Simulation summary

formula & space group & functional & energy of formation [eV/atom] \\
\hline
strontium nickel tantalum oxide Sr$_{4}$NiTaO$_{8}$ & Cmmm, No. 65 & r2SCAN+U & -2.9 \\
calcium hafnium oxide Ca$_{4}$Hf$_{3}$O$_{10}$ & I4/mmm, No. 139 & mBEEF & -3.5 \\
lithium hafnium rhodium germanide LiHfRhGe & F-43m, No. 216 & DFT-LDA & -0.8 \\
Sc(HPO4)(H2PO4)·H2O & P21/c & r2SCAN meta-GGA & -2.0 \\